HfU2 (space group P6/mmm) by PET-OMat-S (machine-learned potential) => cell volume V (Z = 1) 62.19 Å³
Al7Hf (space group Fm-3m) by r2SCAN => cell volume V 530.9 Å³, number of atoms in the cell 32
NdS (space group Fm-3m) by r2SCAN => cell volume V 192.4 Å³, number of formula units Z 4
Zr3Sc2MgN6 (space group C2/m) by r2SCAN => cell volume V (Z = 2) 278.6 Å³, volume per atom 11.61 Å³
elpasolite LaLiCs2Cl6 by r2SCAN => cell volume V (Z = 4) 1226 Å³
TiSc4C4 (space group I4/m) by PBEsol => cell volume V (18 atoms) 239.3 Å³
MnNi3S4 (space group P-43m) by optB88-vdW => cell volume V 135.6 Å³, number of formula units Z 1, volume per atom 16.95 Å³
IrCuBiO6 (space group Pc) by r²SCAN+U => cell volume V 211.5 Å³, number of formula units Z 2, volume per atom 11.75 Å³
Zn3PdSr (space group Cmcm) by r2SCAN => cell volume V (20 atoms) 400.6 Å³
LaFe4Sb12 (space group Im-3) by r2SCAN => cell volume V (34 atoms) 772.1 Å³
Al2InIr3 (space group P4/mmm) by r2SCAN => cell volume V 87.37 Å³, number of formula units Z 1, volume per atom 14.56 Å³
Al2PSb (space group R-3m) by PET-OMat-S (machine-learned potential) => cell volume V (hexagonal axes) 238.0 Å³, number of formula units Z 3, volume per atom 19.83 Å³
Mg4Sb2O (space group I4/mmm) by PBEsol => cell volume V 267.5 Å³, number of formula units Z 2
L10 PtPd by r2SCAN => cell volume V 30.19 Å³, number of formula units Z 1
Mg5STe4 (space group I-4m2) by LAK => cell volume V 637.0 Å³, number of atoms in the cell 20
Hg3Te2I2 (space group I2_13) by r2SCAN => cell volume V (Z = 4) 1042 Å³